Simulation summary

HSE06+SOC gives Si0.28125Ge0.71875/Si0.875Sn0.125 on Si0.25Ge0.75(001) an electron barrier from the first layer into the second of -0.380 eV, a hole barrier from the first layer into the second of 0.231 eV, a calculated first layer's gap of 0.917 eV and a calculated second layer's gap of 0.768 eV.
HSE06+SOC gives the junction between In0.625Al0.0625Ga0.3125P and GaAs, coherently strained to (001)-oriented GaAs an electron barrier from the first layer into the second of -0.084 eV, a hole barrier from the first layer into the second of -0.449 eV, a calculated first layer's gap of 1.837 eV and a calculated second layer's gap of 1.304 eV.
HSE06+SOC predicts that the junction between SiSn (6.25% Sn) and SiGe (28.125% Ge), coherently strained to (001)-oriented Si0.71875Ge0.28125 has an electron barrier from the first layer into the second of 0.091 eV, a hole barrier from the first layer into the second of -0.043 eV, a calculated first layer's gap of 0.963 eV and a calculated second layer's gap of 1.011 eV.
HSE06+SOC gives Ge/GaAs0.6875P0.3125 on ZnSe(110) (remark: this method failed a lab check: barrier for electrons) an electron barrier from the first layer into the second of 0.126 eV.